- B2 ScIr (space group No. 221): r2SCAN volume of the unit cell 33.14 Å³, number of atoms in the cell 2, volume per atom 16.57 Å³
- Ag2LiSbTe4 (space group No. 121): PET-OMAD-S (machine-learned potential) volume of the unit cell (16 atoms) 513.2 Å³, volume per atom 32.08 Å³
- Ba8NBi4F (space group No. 12): AM05 unit cell volume 1058 Å³, number of formula units Z 2, volume per atom 37.80 Å³
- CaMn3GaAl7Te16 (space group P1): r2SCAN volume of the conventional unit cell 917.6 Å³, number of atoms in the cell 28
- LaPO4 (space group No. 88): HSE06 cell volume V (24 atoms) 294.9 Å³
- CoPd2Cu4 (space group R3m): PBEsol unit cell volume (hexagonal axes) 258.7 Å³, number of atoms in the cell 21
- Zr4ZnInC2 (zirconium zinc indium carbide) (space group No. 187): r2SCAN cell volume V 142.0 Å³, number of formula units Z 1
- V-Fe-Bi compound VFeBi (space group No. 194): HSE06 (remark: doubtful: the cell isn't fully relaxed) unit cell volume 120.3 Å³, number of formula units Z 2
- GaPO4 (space group No. 7): PBE cell volume V 184.6 Å³, number of atoms in the cell 12
- C24H12B2N4S4 (space group P-1): r²SCAN+D4 cell volume V (Z = 1) 565.4 Å³, volume per atom 12.29 Å³
- Pb2SnSTeSe (space group No. 5): AM05 volume of the unit cell (12 atoms) 343.9 Å³
- Al5PtPd2 (space group I4/mmm): r2SCAN volume of the unit cell 232.5 Å³, number of atoms in the cell 16
- Li3SbO4 (space group No. 13): r²SCAN+rVV10 cell volume V (Z = 2) 149.0 Å³
- AgAl5S8 (silver aluminum sulfide) (space group No. 216): PBEsol unit cell volume (Z = 4) 1021 Å³
- CuInSTe (space group No. 160): PBEsol unit cell volume (hexagonal axes, Z = 3) 304.1 Å³
- Zr2TiO6 (zirconium titanium oxide) (space group No. 13): r²SCAN+rVV10 unit cell volume 392.4 Å³, number of atoms in the cell 36